First-principles data

Pd3CuSn4 [P-3m1]
functional: PBEsol
cell volume (8 atoms): 154.5 Å³

TiNbGa2As2 [P4mm]
functional: r²SCAN
cell volume (6 atoms): 101.6 Å³